{"compound": "NbMg7Pr24", "space_group": "P4/mmm", "method": "r²SCAN", "cell volume (Z = 1) [Å³]": 1034}
{"compound": "Zn5SSe3Te", "space_group": "R3m", "method": "PET-OMat-S (machine-learned potential)", "cell volume (hexagonal axes) [Å³]": 593.3, "number of atoms in the cell": 30}
{"compound": "Ir2Sr3As4", "space_group": "C2/m", "method": "r²SCAN", "cell volume (18 atoms) [Å³]": 427.3}
{"compound": "InAs", "space_group": "P6_3/mmc", "method": "revPBE", "cell volume (Z = 2) [Å³]": 100.5}
{"compound": "Pb4Sn2Se5Te", "space_group": "P3m1", "method": "LDA", "cell volume [Å³]": 339.0, "number of formula units Z": 1}
{"compound": "GaInCdSe2Te2", "space_group": "C2", "method": "SCAN+rVV10", "cell volume (14 atoms) [Å³]": 428.4, "volume per atom [Å³]": 30.60}
{"compound": "Zn5TiZr4", "space_group": "P4/mmm", "method": "r²SCAN", "cell volume (10 atoms) [Å³]": 177.3}
{"compound": "MoLaN2", "space_group": "P4/mmm", "method": "r²SCAN", "cell volume (4 atoms) [Å³]": 57.51, "volume per atom [Å³]": 14.38}